Computed values

| Crystal | Symmetry | Method | Result |
|---|---|---|---|
| Mg4N2Se | Cmcm, No. 63 | r²SCAN | unit cell volume 389.6 Å³; number of formula units Z 4 |
| BeZnSe2 | Pmc2_1, No. 26 | r2SCAN+rVV10 | unit cell volume 157.0 Å³; number of formula units Z 2; volume per atom 19.63 Å³ |
| Cr2GeC | P6_3/mmc, No. 194 | r²SCAN | unit-cell volume 188.6 Å³; number of formula units Z 4; volume per atom 11.79 Å³ |
| HgZn2MgSe4 | Ama2, No. 40 | HSE | unit cell volume 811.4 Å³; number of formula units Z 4 |
| ordered Cs1.5Na0.5O | R-3m, No. 166 | r2SCAN+rVV10 | cell volume V (hexagonal axes) 1073 Å³; number of atoms in the cell 36 |
| Ga4Zn2PtRu2 | I4/mmm, No. 139 | r²SCAN | unit-cell volume 253.4 Å³; number of atoms in the cell 18 |
| ZnAgCuSiSe2Te2 | C2, No. 5 | PET-OMAD-S (machine-learned potential) | cell volume 396.6 Å³; number of atoms in the cell 16 |
| Ag3Sn | P63/mmc | r²SCAN | unit-cell volume (8 atoms) 150.7 Å³; volume per atom 18.84 Å³ |
| TiCuGaAl | Pmmm | r²SCAN | unit cell volume (4 atoms) 57.22 Å³; volume per atom 14.30 Å³ |
| B4P2BiSb | P-4m2, No. 115 | HISS | unit-cell volume (Z = 1) 118.0 Å³ |
| Ba2Pt2Pd2Sb3 | I-4m2 | HSE | cell volume 458.9 Å³; number of atoms in the cell 18; volume per atom 25.50 Å³ |
| C18H12CoN2S2 | P2_1/c, No. 14 | r2SCAN+rVV10 | unit-cell volume 681.8 Å³; number of formula units Z 2 |